DFT results

crystal; symmetry; theory; unit cell volume (hexagonal axes, Z = 6) [Å³]
ScGeSe3; R-3; HSE06+D3; 703.8